First-principles data

Task: estimate the HSE06 result for the V$_{\mathrm{Ga}}$–Ca$_{\mathrm{Ga}}$ complex in monoclinic Ga$_{2}$O$_{3}$ (remark: Ca_Ga–v_Ga(-4) may not be converged; Ca_Ga–v_Ga can rearrange into a lower defect).
Answer: net magnetic moment of the defect with charge -4 0 Bohr magnetons

Q: What does HSE06 give for the H$_{\mathrm{i}}$–S$_{\mathrm{N}}$ complex in GaN?
A: The net magnetic moment of the defect with charge +2 is 0 Bohr magnetons and the net magnetic moment of the defect with charge 0 is 0 Bohr magnetons.